Computed values

Q: What does r2SCAN+rVV10 give for a tantalum(110) coating on lithium oxide (111)?
A: The interfacial separation is 2.91 Å.

Q: What does r2SCAN+rVV10 give for Os(0001) on LaScO3(100) (orthorhombic perovskite structure)?
A: The interfacial separation is 2.03 Å.

Task: estimate the r2SCAN+rVV10 result for a titanium nitride (001) coating on scandium disilicate (110).
Answer: interfacial separation 2.02 Å

Task: estimate the r2SCAN+rVV10 result for Sb(0001) on Si2N2O(110) (sinoite structure).
Answer: interfacial separation 2.03 Å

Task: estimate the r2SCAN+rVV10 result for an iridium(001) coating on scandium oxide (110).
Answer: interfacial separation 1.61 Å

Task: estimate the r2SCAN+rVV10 result for a zirconium(0001) coating on ZrO2-terminated barium zirconate (001).
Answer: interfacial separation 2.02 Å

Task: estimate the r2SCAN+rVV10 result for Sn(100) on ZnF2(110) (rutile structure).
Answer: interfacial separation 2.28 Å

Task: estimate the r2SCAN+rVV10 result for a zinc(0001) coating on corundum-structured alumina(01−12).
Answer: interfacial separation 2.49 Å

Q: What does r2SCAN+rVV10 give for a molybdenum(110) coating on hafnium silicate (100)?
A: The interfacial separation is 1.97 Å.

Q: What does r2SCAN+rVV10 give for a tin(100) coating on baddeleyite-structured zirconia(111)?
A: The interfacial separation is 2.28 Å.

Task: estimate the r2SCAN+rVV10 result for In(101) on MgF2(110) (rutile structure).
Answer: interfacial separation 2.46 Å

Q: What does r2SCAN+rVV10 give for an iridium(001) coating on zinc metatitanate (0001)?
A: The interfacial separation is 2.06 Å.